Formula & Symmetry & Method & Result \\
\hline
tetragonal Sn$_{2}$BiNaO$_{6}$ & P4/mmm & r2SCAN & conventional cell volume 131.2 Å³; number of formula units Z 1 \\
orthorhombic Au$_{2}$TlRbI$_{4}$ & I222 & PBEsol & cell volume 602.1 Å³; number of atoms in the cell 16 \\
rhombohedral NiPt$_{2}$Co & R$\bar{3}$m & PBEsol & unit-cell volume (hexagonal axes, Z = 3) 156.2 Å³ \\
orthorhombic YLaS$_{3}$ & Pnma & r2SCAN+rVV10 & cell volume (20 atoms) 464.2 Å³ \\
tetragonal Pt$_{2}$LaGe$_{2}$ & I4/mmm & r2SCAN & conventional cell volume (Z = 2) 196.9 Å³ \\
tetragonal MgZnPt$_{2}$Sr & I$\bar{4}$m2 & optPBE-vdW & cell volume V 211.7 Å³; number of formula units Z 2; volume per atom 21.17 Å³ \\
fcc Pd & - & r2SCAN & unit cell volume (4 atoms) 59.95 Å³ \\
monoclinic GeRu$_{2}$O$_{7}$ & P2$_{1}$/m & r2SCAN+rVV10 & unit-cell volume 206.0 Å³; number of atoms in the cell 20; volume per atom 10.30 Å³ \\
orthorhombic InS & - & HSEsol & volume of the conventional unit cell 188.2 Å³; number of atoms in the cell 8 \\
tetragonal ZrPt$_{8}$ & I4/mmm & r2SCAN & unit-cell volume 283.7 Å³; number of formula units Z 2; volume per atom 15.76 Å³ \\
triclinic Ag$_{2}$C$_{3}$S$_{3}$ & P$\bar{1}$ & r2SCAN & unit-cell volume 279.8 Å³; number of atoms in the cell 16 \\
monoclinic Ga$_{2}$O$_{3}$ & - & PET-OMat-S+D3(BJ) (machine-learned potential) & cell volume 216.0 Å³; number of formula units Z 4; volume per atom 10.80 Å³ \\
zinc blende AlN & - & r2SCAN & cell volume 83.43 Å³; number of atoms in the cell 8; volume per atom 10.43 Å³ \\
orthorhombic InAgPdPt & Pmmm & HSE06 & cell volume V 66.70 Å³; number of formula units Z 1 \\
cubic Bi$_{2}$Na & Fd$\bar{3}$m & TPSS & cell volume (Z = 8) 830.3 Å³ \\
tetragonal CdZnSe$_{2}$ & P$\bar{4}$m2 & r2SCAN & volume of the unit cell 205.2 Å³; number of atoms in the cell 8; volume per atom 25.65 Å³ \\